Computed values

r2SCAN with HSE06 band edges predicts that a N_i center in TaZn2N3 (space group Cmc2_1) has a transition level above valence band (-1/-3) of 3.35 eV and a transition level below conduction band (-1/-3) of 0.15 eV.

DD-RSH-CAM gives an In_Pb center in PbCa2 (space group Pnma) a transition level above valence band (0/-1) of 0.00 eV and a transition level below conduction band (0/-1) of 0.27 eV.

hybrid DFT (HSE06) predicts that an O_S center in Cu4Bi4S9 (space group Pnma) (Wyckoff position 4c at (0.03, 0.25, 0.88)) has a transition level above valence band (0/-2) of 1.34 eV and a transition level below conduction band (0/-2) of 0.21 eV.

DD-RSH-CAM gives N on O's site in AgGeSbO5 (space group C2/c) (site 8f at 0.11 0.2 0.62) a transition level above valence band (+1/0) of 0.33 eV, a transition level below conduction band (+1/0) of 3.41 eV, a transition level above valence band (0/-1) of 2.36 eV and a transition level below conduction band (0/-1) of 1.39 eV.

hybrid DFT (HSE06) gives a Vac_S center in HP2-SiS2 (space group P2_1/c) (Wyckoff position 4e at (0.41, 0.14, 0.58)) a transition level above valence band (+2/0) of 0.85 eV, a transition level below conduction band (+2/0) of 3.01 eV, a transition level above valence band (0/-1) of 3.52 eV, a transition level below conduction band (0/-1) of 0.34 eV, a transition level above valence band (-1/-2) of 3.85 eV and a transition level below conduction band (-1/-2) of 0.01 eV.

r2SCAN with HSE06 band edges predicts that O vacancy in Lu3Ga5O12 (space group Ia-3d) (remark: further charges may be stable) has a transition level above valence band (+2/+1) of 2.70 eV, a transition level below conduction band (+2/+1) of 2.51 eV, a transition level above valence band (+1/0) of 2.90 eV and a transition level below conduction band (+1/0) of 2.30 eV.

hybrid DFT (HSE06) predicts that Na vacancy in NaRhZrO4 (space group Imma) (remark: further charges may be stable) has a transition level above valence band (0/-1) of 0.34 eV and a transition level below conduction band (0/-1) of 2.74 eV.

DD-RSH-CAM gives a N_O center in UO2Cl2 (space group Pnma) (Wyckoff position 4c at (0.33, 0.25, 0.29)) a transition level above valence band (+3/+2) of 0.01 eV, a transition level below conduction band (+3/+2) of 5.38 eV, a transition level above valence band (0/-1) of 1.74 eV and a transition level below conduction band (0/-1) of 3.65 eV.

r2SCAN with HSE06 band edges predicts that a Ti_Sr center in Ruddlesden-Popper TiSr2O4 (remark: further charges may be stable) has a transition level above valence band (+2/+1) of 3.38 eV.

hybrid DFT (HSE06) gives Cl on O's site in amorphous WO3 (mean over sites) (remark: this method failed its lab check; a learned potential made the glass; the carrier often lies away from the defect) a transition level above valence band (0/-1) of 3.46 eV, a transition level below conduction band (0/-1) of 0.31 eV, a transition level above valence band (+1/-1) of 3.37 eV and a transition level below conduction band (+1/-1) of 0.40 eV.

hybrid DFT (HSE06) predicts that N on Se's site in CuAlSeS (space group I212121) (remark: further charges may be stable) has a transition level above valence band (0/-1) of 0.40 eV and a transition level below conduction band (0/-1) of 2.23 eV.

hybrid DFT (HSE06) gives a C_O center in monoclinic ZrO2 (space group P2_1/c) (remark: the host may rearrange around C_O(+4)) a transition level above valence band (+4/+3) of 2.59 eV and a transition level below conduction band (+4/+3) of 2.61 eV.

r2SCAN+rVV10 with HSE06 band edges gives a F_i center in RhSF (space group P3m1) a transition level above valence band (+1/-1) of 1.17 eV and a transition level below conduction band (+1/-1) of 0.88 eV.

hybrid DFT (HSE06) gives a Cl_S center in Se2S (space group C2) a transition level above valence band (+1/0) of 0.51 eV, a transition level below conduction band (+1/0) of 1.54 eV, a transition level above valence band (0/-1) of 1.33 eV and a transition level below conduction band (0/-1) of 0.72 eV.

hybrid DFT (HSE06) gives a F_O center in C7H14N2O4 (space group P-1) (Wyckoff 2i, at 0.37 0.53 0.31 in direct coordinates) a transition level above valence band (+1/-1) of 4.13 eV and a transition level below conduction band (+1/-1) of 1.85 eV.

r2SCAN with HSE06 band edges gives a Vac_La center in BiLa3O6 (space group R-3) (remark: further charges may be stable) a transition level above valence band (-2/-3) of 1.14 eV and a transition level below conduction band (-2/-3) of 2.74 eV.

hybrid DFT (HSE06) gives a Vac_Cu center in CuAu-ordered InCuS2 a transition level above valence band (0/-1) of 0.06 eV and a transition level below conduction band (0/-1) of 1.13 eV.

DD-RSH-CAM gives a Cu_Mg center in MgCu2SiS4 (space group Pmn2_1) a transition level above valence band (+1/0) of 0.49 eV, a transition level below conduction band (+1/0) of 3.33 eV, a transition level above valence band (0/-1) of 1.24 eV and a transition level below conduction band (0/-1) of 2.59 eV.

hybrid DFT (HSE06) gives an Al_Ti center in Ti3Sr2O8 (space group C2/m) (crystallographic site 2a located at 0, 0, 0) a transition level above valence band (+1/-1) of 1.30 eV and a transition level below conduction band (+1/-1) of 3.20 eV.

hybrid DFT (HSE06) predicts that a F_Te center in Zn2CdTe3 (space group Cc) (crystallographic site 4a located at 0.13, 0.26, 0.87) has a transition level above valence band (+1/-1) of 1.30 eV and a transition level below conduction band (+1/-1) of 0.71 eV.

DD-RSH-CAM predicts that a S_O center in Cd2P6O17 (space group P2_1/c) (Wyckoff position 4e at (0.45, 0.64, 0.58)) (remark: By its imaginary polar vibration the perfect crystal would distort at 0 K, and these numbers are for the undistorted form) has a transition level above valence band (+2/0) of 3.23 eV and a transition level below conduction band (+2/0) of 6.33 eV.

PBE0 gives the Vac_In–Zn_In center in cubic In2O3 (remark: Zn_In–v_In(-4) may not be converged) a transition level above valence band (-1/-4) of 2.95 eV.

r2SCAN with HSE06 band edges gives an Al_Ti center in Ti3O3N2 (space group Cm) (crystallographic site 2a located at 0, 0, 0) (remark: further charges may be stable) a transition level above valence band (0/-1) of 0.40 eV and a transition level below conduction band (0/-1) of 2.58 eV.

hybrid DFT (HSE06) gives a Si_B center in BaHfB2O6 (space group R-3c) a transition level above valence band (+1/0) of 3.79 eV, a transition level below conduction band (+1/0) of 2.81 eV, a transition level above valence band (0/-1) of 4.19 eV and a transition level below conduction band (0/-1) of 2.41 eV.

r2SCAN with HSE06 band edges gives a Va_O center in V2CaO6 (space group C2/m) (Wyckoff 4i, at 0.09 0 0.73 in direct coordinates) (remark: further charges may be stable) a transition level above valence band (+2/+1) of 2.24 eV and a transition level below conduction band (+2/+1) of 2.26 eV.

DFT (r2SCAN) predicts that the Vac_Ga–Cd_Ga center in alpha-GaN (remark: Cd_Ga–v_Ga(+2) can rearrange into a lower defect; the host may rearrange around Cd_Ga–v_Ga(+2); Cd_Ga–v_Ga(+1) can rearrange into a lower defect; the host may rearrange around Cd_Ga–v_Ga(+1); Cd_Ga–v_Ga can rearrange into a lower defect) has a transition level above valence band (+2/+1) of -0.04 eV.

DD-RSH-CAM predicts that a Hg_Mg center in ordered Mg0.75Hg0.25Te (space group P-43m) (remark: further charges may be stable) has a transition level above valence band (+2/0) of 0.26 eV and a transition level below conduction band (+2/0) of 2.26 eV.

hybrid DFT (HSE06) predicts that a Mg_Al center in BaAlBO3F2 (space group P-62c) has a transition level above valence band (0/-1) of 1.21 eV and a transition level below conduction band (0/-1) of 7.09 eV.

DD-RSH-CAM gives a Mg_i center in ZnMg5O6 (space group C2/m) (remark: further charges may be stable) a transition level above valence band (+2/+1) of 6.10 eV, a transition level below conduction band (+2/+1) of 1.33 eV, a transition level above valence band (+1/0) of 6.44 eV and a transition level below conduction band (+1/0) of 1.00 eV.

DD-RSH-CAM predicts that a Si_Al center in Al14Mg3O24 (space group Cm) (crystallographic site 2a located at 0.67, 0, 0.67) has a transition level above valence band (+1/-1) of 7.01 eV and a transition level below conduction band (+1/-1) of 1.57 eV.

DD-RSH-CAM predicts that S on N's site in Ba2NH (space group R-3m) (remark: further charges may be stable) has a transition level above valence band (+1/0) of 2.41 eV and a transition level below conduction band (+1/0) of 0.00 eV.

r2SCAN with HSE06 band edges gives interstitial O in Na3SbO3 (space group I-43m) a transition level above valence band (-1/-2) of 3.20 eV and a transition level below conduction band (-1/-2) of 0.88 eV.